{"compound": "ZnCu2SiTe4", "space_group": "I-42m", "method": "MACE-MPA-0 (machine-learned potential)", "unit cell volume [Å³]": 441.5, "number of formula units Z": 2, "volume per atom [Å³]": 27.60}
{"compound": "Co6WTi", "space_group": "Fm-3m", "method": "PET-OMat-S (machine-learned potential)", "unit cell volume [Å³]": 367.5, "number of atoms in the cell": 32, "volume per atom [Å³]": 11.48}
{"compound": "KNaLiAg3P2", "space_group": "R3m", "method": "vdW-DF-cx", "unit cell volume (hexagonal axes) [Å³]": 521.4, "number of formula units Z": 3}
{"compound": "Zr2CS", "space_group": "R-3m", "method": "DFT (r2SCAN)", "unit cell volume (hexagonal axes) [Å³]": 187.7, "number of atoms in the cell": 12}